First-principles data

r2SCAN+rVV10 run on monoclinic Ni5Ge3(100) on top of hexagonal MoP(10-10) finished: work of separation W_sep = 3.25 J m⁻², shortest interatomic distance across the interface = 2.16 angstrom, Φ(film) − Φ(substrate) = -0.57 eV
r2SCAN+rVV10 run on P213 RuSi(110) on P213 OsSi(110), fit 2 finished: work of separation W_sep = 5.50 J m⁻², shortest interatomic distance across the interface = 2.37 angstrom, interface dipole Δ = -0.231 eV
r2SCAN+rVV10 run on orthorhombic SrH2(001) on top of monoclinic LaNbO4(110) finished: work of separation W_sep = 1.40 J m⁻², shortest interatomic distance across the interface = 2.36 angstrom, interface dipole Δ = 0.70 eV
r2SCAN+rVV10 run on cubic Pt(100) on top of orthorhombic PbBi2S4(001) (remark: this method failed a lab check: work of separation) finished: work of separation W_sep = 2.27 J m⁻²
r2SCAN+rVV10 run on hexagonal ScAl3C3(0001) on top of hexagonal MoSe2(0001) finished: work of separation W_sep = 1.10 J m⁻², shortest interatomic distance across the interface = 2.88 angstrom
r2SCAN+rVV10 run on tetragonal MnGa(110) on top of cubic LaAlO3(100) (remark: this method failed a lab check: work of separation) finished: work of separation W_sep = 1.57 J m⁻²
r2SCAN+rVV10 run on orthorhombic YGe3(001) on top of cubic MgAg(111) finished: work of separation W_sep = 1.77 J m⁻², shortest interatomic distance across the interface = 2.50 angstrom, Φ(film) − Φ(substrate) = 0.27 eV
r2SCAN+rVV10 run on cubic TiW(110) [bcc (110)] on top of cubic InSb(110) (remark: this method failed a lab check: work of separation) finished: work of separation W_sep = 2.48 J m⁻²
r2SCAN+rVV10 run on cubic HoHg(100) on top of cubic Nb3Pt(100) finished: work of separation W_sep = 3.60 J m⁻², shortest interatomic distance across the interface = 3.02 angstrom, Φ(film) − Φ(substrate) = -1.04 eV
r2SCAN+rVV10 run on tetragonal W5Si3(110) on top of monoclinic PrCuS2(001) (remark: this method failed a lab check: work of separation) finished: work of separation W_sep = 1.96 J m⁻²
r2SCAN+rVV10 run on Pm-3m LuPd(110) on I4/mmm Ba2HfS4(001) (remark: this method failed a lab check: work of separation) finished: work of separation W_sep = 1.44 J m⁻²
r2SCAN+rVV10 run on orthorhombic V2C(111) on top of cubic HoAuSn(100) (remark: this method failed a lab check: work of separation) finished: work of separation W_sep = 2.65 J m⁻²
r2SCAN+rVV10 run on P-3m1 HfS2(0001) on R-3m CdCN2(11-20) finished: work of separation W_sep = 0.35 J m⁻², shortest interatomic distance across the interface = 2.79 angstrom, interface dipole Δ = 0.27 eV
r2SCAN+rVV10 run on cubic Ir(111) on top of hexagonal Ti2AlC(0001) finished: work of separation W_sep = 6.31 J m⁻², shortest interatomic distance across the interface = 2.48 angstrom, Φ(film) − Φ(substrate) = 0.83 eV
r2SCAN+rVV10 run on tetragonal NbPd3(112) on top of orthorhombic Gd3GaO6(110) (remark: this method failed a lab check: work of separation) finished: work of separation W_sep = 1.77 J m⁻²
r2SCAN+rVV10 run on tetragonal ScPO4(110) on top of monoclinic Y2Si2O7(110) finished: work of separation W_sep = 0.80 J m⁻², shortest interatomic distance across the interface = 2.05 angstrom, interface dipole Δ = 0.76 eV
r2SCAN+rVV10 run on rhombohedral YOF(01-12) on top of tetragonal Bi2O2Se(112), lattice match 4 finished: work of separation W_sep = 0.602 J m⁻², shortest interatomic distance across the interface = 2.30 angstrom, interface dipole Δ = -0.0869 eV
r2SCAN+rVV10 run on SbAsO3 homobilayer finished: ideal work of separation = 0.37 J m⁻², tangential stiffness = 34.9 GPa/nm, interlayer gap d_gap (nucleus to nucleus) = 2.397 angstrom
r2SCAN+rVV10 run on TiN(001)/TiO2-ended cubic perovskite-type SrTiO3(001) interface (remark: this method failed a lab check: a work of adhesion's change between two substrates) finished: work of separation W_sep = 1.59 J m⁻², adhesion energy W_ad (capped at twice the metal's surface energy) = 1.59 J m⁻², Young contact angle θ_Y = 96.1 °
r2SCAN+rVV10 run on orthorhombic CsO(011) on top of orthorhombic AlInN2(100) [wurtzite (11-20)] finished: work of separation W_sep = 0.516 J m⁻², shortest interatomic distance across the interface = 2.23 angstrom, interface dipole Δ = -2.18 eV
r2SCAN+rVV10 run on Pm-3m PrCd(110) on Ia-3 Gd2O3(110) (remark: this method failed a lab check: work of separation) finished: work of separation W_sep = 1.90 J m⁻²
r2SCAN+rVV10 run on tetragonal HfGeO4(001) on top of cubic SrS(100) finished: work of separation W_sep = 0.48 J m⁻², shortest interatomic distance across the interface = 2.31 angstrom, interface dipole Δ = 0.74 eV
r2SCAN+rVV10 run on orthorhombic LaYO3(001) on top of cubic Xe(110) finished: work of separation W_sep = 0.228 J m⁻², shortest interatomic distance across the interface = 3.48 angstrom, interface dipole Δ = 0.669 eV
r2SCAN+rVV10 run on orthorhombic PbCl2(001) on top of monoclinic Te2O5(100) finished: work of separation W_sep = 0.645 J m⁻², shortest interatomic distance across the interface = 2.27 angstrom, interface dipole Δ = -2.08 eV